Computed values

PBEsol run on tetragonal AgVF₆ in P4₂/mcm, neutral vanadium antisite on the silver site, relative to the pure elements, supercell of 32 atoms finished: formation enthalpy = -3.10 eV
r2SCAN+rVV10 run on Rb₂SnCl₆(100) (Fm-3m)/Rb₂TeCl₆(100) (Fm-3m) stack, fit 3 finished: interface separation energy = 0.539 J/m^2, shortest interfacial contact distance = 3.54 Å, interface dipole potential step ΔV = -0.123 eV
r2SCAN run on ordered inverse spinel Mg₂TiO₄ finished: electron occupation of the 3d subshell per titanium atom = 1.9, band center ε_3d − E_VBM of occupied Ti states = -2.76 eV, electron occupation of the 2p subshell per oxygen atom = 5.2, band center ε_2p − E_VBM of occupied O states = -1.78 eV
r2SCAN+rVV10 run on C6H14N4 in C2/c finished: phonon cut-off frequency ν_max = 3111 cm⁻¹, arithmetic mean of the phonon frequencies = 1277 cm⁻¹, Debye characteristic temperature from the first moment of the phonon spectrum = 2450 K, largest gap in the vibrational density of states (VDOS) = 1271 cm⁻¹, zero-point energy (ZPE) = 237.6 meV atom⁻¹, c_V(298 K) = 1.43 kJ/(kg K)
r2SCAN+rVV10 run on monoclinic C₂H₃CuO₂ in P2₁/m finished: effective electron mass at 16° to the [10−1] direction = 0.83 m_e, effective electron mass at 19° to the [101] direction = 1.3 m_e, electron mass parallel to the b-axis = 1.7 m_e
r2SCAN+rVV10 run on rhombohedral KSnCl₃ in R3c, 119Sn Mössbauer resonance finished: chemical isomer shift of tin relative to SnO₂ or CaSnO₃ = 3.74 mm/s, Sn quadrupole splitting = 1.06 mm/s, principal EFG component V_zz at the Sn site = -12.7 ×10²¹ V/m², electric field gradient asymmetry η at the tin nucleus = 0.00
r2SCAN run on RbNa2PuF6 in R3 finished: n-type DOS effective mass = 27 m_e, conduction-band effective DOS at 300 K = 3.5e+21 cm^-3, energy offset of the next same-spin conduction band = 0.07 eV, separation between E_c↑ and E_c↓ = 1.06 eV, hole density-of-states effective mass = 34 m_e, N_V (300 K) = 5.1e+21 cm^-3
SevenNet-l3i5+D3(BJ) (machine-learned potential) run on monoclinic InAlSe₃ in C2/m, 3 GPa finished: lowest zone-center optical phonon frequency (negative if imaginary) = 32.21 cm⁻¹
r2SCAN run on tetragonal Ni₂AuAl₂ in P4/mbm finished: plasma frequency = 5.11 eV, rms band velocity at the Fermi level = 5.67 ×10⁵ m/s, ρλ = 12.6 ×10⁻¹⁶ Ω m², lowest Drude plasma frequency = 4.95 eV, highest plasma frequency ω_p in any direction = 5.41 eV, product of bulk resistivity and mean free path (ρ_0λ) along the optimal axis = 8.69 ×10⁻¹⁶ Ω m²
r2SCAN with HSE06 band edges run on orthorhombic CsCdP₃O₉ in Pnma, Ba_Cs, at the defect's most favorable μ limit finished: ΔH_f (E_F = E_VBM + E_g/2) = 0.45 eV
r2SCAN0+SOC run on rhombohedral Sr₄As₂BrI in R-3m finished: calculated band-gap energy = 2.93 eV
r2SCAN run on monoclinic Sc₄Mg₅Ag₂ in P2/m finished: interband ε_2 at 3 eV = 7.4, interband ε_2 at 5 eV = 6.0
r2SCAN+rVV10 run on HfNbSe4 in P63/mmc finished: ΔE_f = -1.24 eV/atom
r2SCAN run on monoclinic NaBaPdF₆ in C2 finished: saturation magnetisation μ_0M_s = 0.076 T
r2SCAN run on tetragonal PdCuIn₄ in P4/mmm finished: interband ε_2 at 0.5 eV = 68, interband ε_2 at 0.75 eV = 58, interband ε_2 at 1 eV = 26, interband ε_2 at 1.25 eV = 16, interband ε_2 at 1.5 eV = 14, interband ε_2 at 2 eV = 20
HSE06+D3 run on orthorhombic PoO₂ in Pbca finished: calculated band-gap energy = 3.46 eV
r2SCAN run on BaCuScS3 in Cmcm, (011) surface, ending in Cu over 2 S, from the bulk band edges finished: conduction band minimum below the vacuum level = 4.06 eV
r2SCAN+rVV10 with HSE06 band edges run on NaYS₂(0001) (R-3m)/Mg₃Sb₂(10-11) (P-3m1) interface, fit 2 finished: valence band step from the substrate to the film = -2.81 eV, conduction band step from the substrate to the film = -0.150 eV
r2SCAN run on orthorhombic HfNi₅Pt₆ in Cmmm finished: electric field gradient asymmetry η at the hafnium nucleus = 0.60
Boltzmann equation in r2SCAN run on tetragonal PdPtS₂ in P4₂/m, temperature: 300 finished: average lattice thermal conductivity at 300 K from the Boltzmann transport equation with r2SCAN = 23.38 W/m-K, lattice contribution to the thermal conductivity along the least conducting axis at 300 K, calculated by solving the BTE with the r²SCAN functional = 23.04 W/m-K, max-to-min anisotropy ratio of the phonon thermal conductivity at 300 K from r²SCAN BTE calculations = 1.04, mean phonon Γ/ω (r2SCAN, 300 K) = 0.2 %, coherence fraction κ_C/(κ_P + κ_C) at 300 K from r2SCAN BTE calculations = 0.47 %
r2SCAN run on tetragonal BaCu₆P₂ in P4/mmm finished: modulus of rigidity = 32.8 GPa, Young's modulus = 86.9 GPa, lateral contraction ratio ν = 0.33, mass density = 6.69 g/cm3, hydrostatic bulk modulus = 83.5 GPa, universal anisotropy index (5G_V/G_R + K_V/K_R − 6) = 3.0
r2SCAN+rVV10 run on I4/mmm TiAl3(101) on P63mc ZnS(10-10) [4H polytype] finished: shortest interfacial contact distance = 2.33 Å, interface dipole potential step ΔV = -0.20 eV
r2SCAN+rVV10 run on Re(10-11) (P6₃/mmc)/Cu(110) (Fm-3m) stack, fit 3 finished: interface separation energy = 3.95 J/m^2, shortest interfacial contact distance = 2.40 Å, ΔΦ (film relative to the substrate) = 0.602 eV
r2SCAN+rVV10 run on trigonal LiTlTcBr₆ in P-31c finished: ΔE_f = -0.91 eV/atom
r2SCAN+rVV10 run on trigonal La₆Co₂Ir in P-31m finished: 11 component of the elastic stiffness tensor in Voigt notation = 53.1 GPa, 12 component of the elastic stiffness tensor in Voigt notation = 23.7 GPa, 33 component of the elastic stiffness tensor in Voigt notation = 24.6 GPa, 44 component of the elastic stiffness tensor in Voigt notation = 4.0 GPa, 15 component of the elastic stiffness tensor in Voigt notation = 3.6 GPa
rVV10 run on trigonal ZrMoSe₃Te in P3m1, 4 GPa finished: lowest zone-center optical phonon frequency (negative if imaginary) = 27.32 cm⁻¹
r2SCAN run on Na2MgCrH6 in P4/mmm finished: mean atomic volume = 10.6 Å3/atom
r2SCAN run on rhombohedral TiSnSe₂ in R-3m finished: total DOS at the Fermi energy calculated with SOC = 0.46 per eV per atom
PBEsol run on rhombohedral Al₂NP in R3m finished: shear modulus (VRH average) = 53.07 GPa, Young's modulus E in the Hill approximation = 137.5 GPa, second-order elastic constant C11 = 177.7 GPa, second-order elastic constant C12 = 62.91 GPa, second-order elastic constant C13 = 69.41 GPa, second-order elastic constant C33 = 271.0 GPa
r2SCAN run on Cu2InGaO4 in P-3m1, (11-20) surface (remark: on (11−20), N next to In, H to O) finished: kinetic barrier to dissociation of surface-bound NH₃ with the r2SCAN meta-GGA = 0.41 eV, E_TS for NH₃ dissociation in r2SCAN = -0.845 eV
r2SCAN run on LaIrSe3 in Pnma finished: ΔE_f = -1.33 eV/atom
r2SCAN+rVV10 run on amorphous Si65N18O9C8 at 2.671 g/cm³ (remark: a learned potential made the glass) finished: P = 0.1 GPa